Calculated properties

PBEsol+DMFT predicts that hcp Ru [P63/mmc] (+3% uniaxial strain along [11-20]) has a Sommerfeld coefficient of 2.232 mJ/(mol K²). Experimentally, unstrained Ru (A3, P63/mmc) has a Sommerfeld coefficient of 2.8 mJ/(mol K²).
PBEsol+DMFT predicts that L12 TaCo3 ([001]–[110] shear strain: +2.25%) has a Sommerfeld coefficient of 11.616 mJ/(mol K²).
PBEsol+DMFT predicts that Rh2Ni [P-3m1] has a Sommerfeld coefficient of 17.088 mJ/(mol K²).
PBEsol+DMFT gives HfVW2 [Cmmm] a Sommerfeld coefficient of 10.664 mJ/(mol K²).
PBEsol+DMFT predicts that Ti2CAs [R-3m] has a Sommerfeld coefficient of 6.508 mJ/(mol K²).
PBEsol+DMFT gives Ti2C [Fd-3m] a Sommerfeld coefficient of 2.898 mJ/(mol K²).
PBEsol+DMFT predicts that a (110)-oriented surface of MgVCo2 [P4/mmm] (6.1 Å thick) has a Sommerfeld coefficient of 14.756 mJ/(mol K²).
PBEsol+DMFT predicts that Ru4Al [I4/m] has a Sommerfeld coefficient of 16.150 mJ/(mol K²).
PBEsol+DMFT predicts that LaCoGe [P4/nmm] (under biaxial strain of -2.25% in the (001) plane) has a Sommerfeld coefficient of 10.191 mJ/(mol K²).
PBEsol+DMFT predicts that Ni6Ga4MgAl [I4/mmm] has a Sommerfeld coefficient of 16.24 mJ/(mol K²).
PBEsol+DMFT gives a (110)-cut slab of NiAlP (around 12 Å in thickness, indices relative to the ordered structure's axes, outermost Al exchanged for In) a Sommerfeld coefficient of 2.487 mJ/(mol K²).
PBEsol+DMFT predicts that ScNiMg [P-62m] has a Sommerfeld coefficient of 6.612 mJ/(mol K²).
PBEsol+DMFT predicts that NiCo6Al [P4/mmm] has a Sommerfeld coefficient of 77.584 mJ/(mol K²).
PBEsol+DMFT gives the (110) surface of NbMoPt4 [Pmmm] (4.5 Å film) a Sommerfeld coefficient of 12.600 mJ/(mol K²).
PBEsol+DMFT predicts that Zr2FeRh [P4/mmm] has a Sommerfeld coefficient of 18.612 mJ/(mol K²).
PBEsol+DMFT gives Cu3Au-type VIr3 a Sommerfeld coefficient of 5.320 mJ/(mol K²).
PBEsol+DMFT predicts that CrFeB2 [Amm2] has a Sommerfeld coefficient of 47.64 mJ/(mol K²).
PBEsol+DMFT gives HfZr3Co4Fe4In4 [P-43m] a Sommerfeld coefficient of 13.20 mJ/(mol K²).
PBEsol+DMFT gives V3SeS [Cmcm] a Sommerfeld coefficient of 10.750 mJ/(mol K²).
PBEsol+DMFT gives Co5Ir7 [Cmmm] a Sommerfeld coefficient of 68.98 mJ/(mol K²).
PBEsol+DMFT predicts that MnP-type vanadium(II) sulfide (VS) has a Sommerfeld coefficient of 7.064 mJ/(mol K²).
PBEsol+DMFT gives Cr4CoNiB4 [Pmmm] (under biaxial strain of -2% in the (100) plane) a Sommerfeld coefficient of 22.04 mJ/(mol K²).
PBEsol+DMFT gives La2Rh3Zn [R-3m] a Sommerfeld coefficient of 7.236 mJ/(mol K²).
PBEsol+DMFT predicts that Mg3Ni2In2 [R-3m] has a Sommerfeld coefficient of 5.978 mJ/(mol K²).